DFT results

Task: estimate the HSE06 result for O3 Pd1 Sr1 in C2/m, #12 (cell parameters taken from BaPdO3).
Answer: calculated E_gap 3.0 eV

Q: What does r2SCAN give for Y2IrP in Amm2?
A: The average QTAIM atomic volume of Y is 15.0 Å^3, the average QTAIM atomic volume of Ir is 29.0 Å^3 and the average QTAIM atomic volume of P is 25.1 Å^3.

Q: What does r2SCAN+SOC give for RbAcSe2 in R-3m?
A: The r²SCAN bandgap including SOC is 2.72 eV.

Task: estimate the HSE06 result for C39 Si40 in I-4, #82.
Answer: mass density 3.22 g cm⁻³ and E_compound − E_competing phases 54 meV/atom

Task: estimate the r2SCAN result for Cs1 F6 Ir1 in R-3, #148.
Answer: convex hull distance ΔE_hull 0.0 meV/atom, atomization energy per atom 3.80 eV/atom, mass density 5.16 g cm⁻³ and ΔE_f with SOC -2.188 eV/atom

Q: What does r2SCAN give for Ca3 O6 Sb1 in R-3, #148 (remark: metallic, and in good metals electrons carry most of the heat)?
A: The ratio of bulk to shear moduli (K/G) is 2.74, the longitudinal wave velocity is 6.37 km/s, the shear wave velocity is 3.15 km/s, the average acoustic velocity is 3.54 km/s, the θ_D is 433 K and the lower limit of lattice thermal conductivity is 1.2 W/m·K.

Task: estimate the SCAN+rVV10 result for In2O2ClBr in Pmm2.
Answer: calculated E_gap 2.7 eV

Q: What does r2SCAN+U+rVV10 give for KAgCrCl6 in C2?
A: The V/N is 27 Å3/atom.

Q: What does r2SCAN give for BaCd in Pm-3m?
A: The formation energy is -0.3 eV/atom.

Task: estimate the r2SCAN+rVV10 result for C9H10BrIO in P-1, #2.
Answer: nearest-neighbour C–H distance 1.08 angstrom, closest C–C contact distance 1.38 angstrom, nearest-neighbour C–O distance 1.43 angstrom, nearest-neighbour O–I distance 2.07 angstrom and nearest-neighbour I–Br distance 2.71 angstrom

Q: What does vdW-DF2 give for B2 Co3 Y1 in P6/mmm, #191?
A: The longitudinal elastic wave velocity is 6.81 km/s, the v_T is 3.90 km/s and the θ_D is 570 K.
As measured, it has a Debye temperature of 573 K (calorimetric, specific heat).

Task: estimate the r2SCAN result for Ga1 Nb1 Si1 in Cmcm, #63.
Answer: resistivity–mean free path product along the worst axis 40.5 ×10⁻¹⁶ Ω m²

Task: estimate the HSE06 result for the (101) face of La4 Ni1 Pd1 in P4/mcc, #124 (thickness t = 7.1 Å).
Answer: electronic density of states near the Fermi level (within about 0.2 eV) 0.734 states/eV per atom

Q: What does r2SCAN+U give for MgV4O10 in P-1?
A: The band gap pressure coefficient is -1.2 meV/GPa, the calculated derivative of the band gap with respect to ln V is 0.08 eV, the calculated rate of change of the minimum vertical gap with the natural logarithm of volume is 0.44 eV, the volume scaling exponent of the magnetic moment is 0.11 and the inverse volume compressibility is 69.4 GPa.

Task: estimate the r2SCAN+U result for Cr2 F2 Li3 O8 P2 in P-1, #2.
Answer: net spin moment 0.4 μB/atom

Task: estimate the HSE06 result for Co5 Sb5 V4 in I-4, #82.
Answer: calculated E_gap 1.3 eV

Task: estimate the r2SCAN+rVV10 result for Ba2LaInSe5 in Cmc21.
Answer: elastic constant C11 85.7 GPa, elastic constant C12 25.0 GPa, elastic constant C13 31.7 GPa, elastic constant C22 47.6 GPa, elastic constant C23 27.3 GPa and elastic constant C33 53.8 GPa

Task: estimate the TM result for Ir3Sn7 in Im-3m.
Answer: calculated E_gap 0.0 eV

Q: What does r2SCAN+SOC give for gallium-site silicon (Si_{Ga}) (next to 1 P and 3 Sb) in Ga4 In1 P2 Sb3 in Cm, #8 (substitution level 1/12) (remark: doubtful: it includes the strain energy of another functional's geometry)?
A: The substitutional energy is 1.5 eV.

Q: What does r2SCAN give for Hg3 Pb1 S5 Zn1 in R3m, #160?
A: The mass density is 6.558 g cm⁻³, the average distance from each atom to its closest neighbor is 2.519 angstrom, the a-axis length is 4.114 angstrom, the lattice constant c is 53.61 angstrom and the ⟨d⟩ from the Pb site to its 4 NNs is 2.835 angstrom.

Task: estimate the r2SCAN+U result for Mg1 O20 P4 V4 in P1, #1.
Answer: valence-band effective DOS at 300 K 5.6e+20 cm⁻³, energy offset ΔE to the next same-spin valence band 0.42 eV and separation of the valence-band edges of the two spin channels 1.46 eV

Task: estimate the r2SCAN result for Ge1 Mg1 N2 in R3m, #160.
Answer: lowest q = 0 optical phonon frequency ν_opt (minus sign if imaginary) 162.0 cm^-1, Tr(κ_L)/3 at 300 K 54.98 W/m·K, lattice thermal conductivity κ_⊥ (normal to c) at 300 K 62.09 W/m·K, lattice thermal conductivity κ_L along c at 300 K 40.76 W/m·K and average κ_L at 300 K (isotopically pure) 62.55 W/m·K

Q: What does r2SCAN shifted to the HSE06 gap give for Mg1 O6 Te1 Zn2 in C2/c, #15?
A: The zero-frequency electronic refractive index is 1.86, the high-frequency dielectric constant is 3.45, the n at 589 nm is 1.89, the long-wavelength birefringence is 0.020, the 589 nm birefringence is 0.017 and the ν_d is 33.

Q: What does r2SCAN give for Ba1 Sn5 in P6/mmm, #191?
A: The intensity reflection coefficient at 450 nm is 73 %, the intensity reflection coefficient at 550 nm is 71 %, the intensity reflection coefficient at 633 nm is 71 % and the intensity reflection coefficient at 650 nm is 71 %.

Task: estimate the r2SCAN result for ThPd6Pb in P4/mmm.
Answer: unscreened Drude ħω_p 3.47 eV, lowest bare plasma energy over all polarisations 3.13 eV, lowest plasmon energy 9.98 eV, absorptance averaged over the solar spectrum in the opaque limit 45 %, fraction of daylight transmitted by a 10-nm-thick film 18 % and width of the energy range where the principal components of Re ε differ in sign 0.00 eV

Task: estimate the r2SCAN result for LaRhPtAs2 in P4/nmm.
Answer: shear elastic modulus 51.1 GPa, E 136 GPa, ν 0.34, mass density 10.1 g cm⁻³, inverse volume compressibility 138 GPa and universal elastic anisotropy (A_U) 0.18

Task: estimate the r2SCAN+rVV10 result for an electron trapped by its own lattice distortion in Bi1 Ga1 In2 S6 in P21/m, #11 (remark: no self-trapped carrier was found).
Answer: polaron binding energy 0.00 eV

Q: What does r2SCAN give for K2 N6 U3 in C2/m, #12?
A: The convex hull distance ΔE_hull is 47 meV/atom, the atomization energy per atom is 5.54 eV/atom, the mass density is 7.01 g cm⁻³ and the ΔE_f with SOC is -1.330 eV/atom.

Task: estimate the r2SCAN result for Ca2Ni3PdSn4 in P-4m2.
Answer: real part of the dielectric function at 633 nm -7.3 and ε″(633 nm) 10

Q: What does r2SCAN+DMFT at 600 K with a fixed double counting give for Mn1 Ni10 V4 in Immm, #71 (double counting: fixed, bands: r2scan, kelvin: 600)?
A: The percentage of magnetic-ion-derived states at the poorer edge of the DMFT gap E_g, reported as 0 if E_g is zero or set by a wide band is 0.00 %.

Q: What does HSE06 give for the (0001) face of Mo1 S1 Se1 in P-3m1, #164 (outermost layer Se, subsurface Mo, from the bulk band edges)?
A: The E_vac − E_VBM is 5.0 eV.

Task: estimate the r2SCAN+rVV10 result for the (210) face of B1 PbSe (outermost layer half a layer of PbSe, subsurface PbSe, from the bulk band edges).
Answer: E_vac − E_VBM 4.5 eV